rhombohedral Sr₃NiIrO₆ in R3̄c by r2SCAN+U → volume 13.5 Å³ per atom